Crystal, Symmetry, Theory, Result
cubic Sr₆Sb₂ON, "Fm3̄m, #225", r2SCAN+rVV10, unit cell volume (40 atoms) 1071 Å³
monoclinic TiThBr₄Cl₄, "C2, #5", r2SCAN+rVV10, cell volume (20 atoms) 617.0 Å³; volume per atom 30.85 Å³
orthorhombic ZrLi₄O₄, "Cmcm, #63", DFT (PBEsol), unit-cell volume (36 atoms) 381.2 Å³; volume per atom 10.59 Å³
cubic WSrO₃, -, PET-MAD-S 1.6 (machine-learned potential), conventional cell volume 63.33 Å³; number of atoms in the cell 5
tetragonal CuIr₂Sc₃, "P4/mmm, #123", DFT (r2SCAN), unit-cell volume 100.6 Å³; number of formula units Z 1; volume per atom 16.76 Å³
rhombohedral Cu₄BaAs₂, "R3̄m, #166", DFT (r2SCAN), unit-cell volume (hexagonal axes) 375.5 Å³; number of atoms in the cell 21
tetragonal Hf₃LiN₄, "I4/mmm, #139", DFT (r2SCAN), volume of the unit cell 177.3 Å³; number of atoms in the cell 16; volume per atom 11.08 Å³
hexagonal BaLiAs, "P6̄m2, #187", DFT (LDA), cell volume V 76.50 Å³; number of formula units Z 1
orthorhombic Ru₂Ge, "Pnma, #62", DFT (r2SCAN), unit cell volume (Z = 4) 165.0 Å³; volume per atom 13.75 Å³
triclinic Ga₂Zn₃CdAg₂S₈, "P1, #1", DFT (r2SCAN), unit cell volume 339.7 Å³; number of atoms in the cell 16
rhombohedral ZnCu, "R3̄m, #166", DFT (PBEsol), "conventional cell volume (hexagonal axes, 6 atoms) 74.21 Å³; volume per atom 12.37 Å³"
tetragonal Pt₂Co₅Mn, "I4/mmm, #139", r2SCAN+rVV10, cell volume 199.3 Å³; number of atoms in the cell 16
orthorhombic In₃Pt₂Sr, "Cmcm, #63", DFT (PBEsol), volume of the unit cell (24 atoms) 525.3 Å³
orthorhombic Al₂Te₃, "Imm2, #44", DFT (PBEsol), cell volume (10 atoms) 311.4 Å³
monoclinic AlAgCu₄, "Pm, #6", DFT (PBE), conventional cell volume (6 atoms) 80.41 Å³; volume per atom 13.40 Å³
orthorhombic Cu₂GeSe₃, "Imm2, #44", SevenNet-l3i5 (machine-learned potential), conventional cell volume (12 atoms) 267.3 Å³
layered hexagonal AlN, P63/mmc, DFT (PBE), volume of the unit cell 39.68 Å³; number of atoms in the cell 4
monoclinic ZrHfCa₂P₄, "P2/m, #10", DFT (r2SCAN), volume of the conventional unit cell 168.9 Å³; number of formula units Z 1
tetragonal Au₂SrBa₄S₈, "I4/mmm, #139", DFT (LDA), volume of the conventional unit cell (30 atoms) 761.4 Å³; volume per atom 25.38 Å³
C17H16Cl2N2, P-1, r2SCAN+rVV10, unit cell volume 748.1 Å³; number of atoms in the cell 74
hexagonal Mn₆ScGe₆, "P6/mmm, #191", MACE-MPA-0 (machine-learned potential), unit cell volume (Z = 1) 184.5 Å³
tetragonal InCd₂AgS₄, "I4̄2m, #121", DFT (PBEsol), cell volume V 389.3 Å³; number of atoms in the cell 16
orthorhombic Hf₂Bi₄Cu₄O₈SeS₃, "Amm2, #38", DFT (r2SCAN), unit cell volume 644.5 Å³; number of formula units Z 2; volume per atom 14.65 Å³
monoclinic CuPb₄K₇I₁₆, "Pm, #6", HSEsol, cell volume 1298 Å³; number of atoms in the cell 28
monoclinic InYCl₄, "C2/c, #15", r2SCAN+rVV10, cell volume V 695.5 Å³; number of atoms in the cell 24; volume per atom 28.98 Å³
alpha-ThCl₄, -, hybrid DFT (HSE06), volume of the conventional unit cell (Z = 4) 554.9 Å³; volume per atom 27.75 Å³
tetragonal GaAuS₂, "I4̄2d, #122", DFT (r2SCAN), cell volume V 338.4 Å³; number of formula units Z 4; volume per atom 21.15 Å³
rhombohedral Sn₁₅Ni₁₆SiO₄₈, "R3, #146", r2SCAN+U, volume of the conventional unit cell (hexagonal axes) 2642 Å³; number of formula units Z 3
cubic Nb₆GePt, "Pm3̄, #200", hybrid DFT (HSE06), volume of the conventional unit cell (Z = 1) 135.9 Å³; volume per atom 16.99 Å³
rhombohedral In₇Te₁₀, "R32, #155", PET-MAD-S 1.6 (machine-learned potential), "volume of the conventional unit cell (hexagonal axes, 102 atoms) 3820 Å³; volume per atom 37.45 Å³"
monoclinic Nb₄Ta₂C₅N, "C2/m, #12", DFT (r2SCAN), volume of the unit cell (24 atoms) 267.6 Å³
In3AlN4, Cm, SevenNet-l3i5 (machine-learned potential), unit-cell volume (16 atoms) 233.7 Å³; volume per atom 14.60 Å³